Calculated properties

Within r2SCAN meta-GGA, Ba3ErNp2O9 in Cm is found to have an electron band mass of 35.00 m₀.
Within r2SCAN+rVV10, monoclinic NaCa<sub>2</sub>ScBr<sub>8</sub> in P2/m, no. 10 is found to have an electron band mass of 11.00 m₀.
orthorhombic CsAgSiAs<sub>2</sub> in Cmme, no. 67 was studied in r2SCAN+rVV10, where its electron band mass equals 0.23 m₀.
rhombohedral KAg<sub>2</sub>SbCl<sub>6</sub> in R3, no. 146 was studied in DFT (PBEsol), where its electron band mass equals 0.91 m₀.
Within r2SCAN meta-GGA, monoclinic Pd<sub>2</sub>P<sub>2</sub>O<sub>7</sub> in C2/m, no. 12 is found to have an electron band mass of 1.10 m₀.
orthorhombic Bi<sub>3</sub>AlTe<sub>6</sub> in Cmc2<sub>1</sub>, no. 36 was studied in r2SCAN+rVV10, where its electron band mass equals 0.26 m₀.
Within TASK, YGaO3 in R32 is found to have an electron band mass of 0.45 m₀.
Within r2SCAN+rVV10, monoclinic C<sub>16</sub>H<sub>21</sub>N<sub>3</sub> in Cc, no. 9 is found to have an electron band mass of 6.00 m₀.
Within r2SCAN meta-GGA, melilite-type Ca<sub>2</sub>ZnGe<sub>2</sub>O<sub>7</sub> is found to have an electron band mass of 0.43 m₀.
Within HSE06+D3(BJ), rhombohedral ZnSiSe<sub>3</sub> in R-3, no. 148 is found to have an electron band mass of 0.39 m₀.
Within r2SCAN+rVV10, Cs2CdO2 in C2/m is found to have an electron band mass of 0.50 m₀.
Within DFT-LDA, PdSnF6 in R-3m is found to have an electron band mass of 0.43 m₀.
tetragonal Al<sub>2</sub>BiSb in I-42d, no. 122 was studied in r2SCAN+rVV10, where its electron band mass equals 0.08 m₀.
monoclinic ordered Cs<sub>1.5</sub>Rb<sub>0.5</sub>PdSe<sub>2</sub> in C2, no. 5 was studied in r2SCAN meta-GGA (remark: doubtful), where its electron band mass equals 0.91 m₀.
triclinic C<sub>26</sub>H<sub>36</sub>N<sub>4</sub>O<sub>8</sub>Zn in P-1, no. 2 was studied in r2SCAN+rVV10, where its electron band mass equals 19.00 m₀.
Within r2SCAN meta-GGA, cubic Cu<sub>6</sub>IrO<sub>8</sub>Br in Fm-3m, no. 225 is found to have an electron band mass of 3.50 m₀.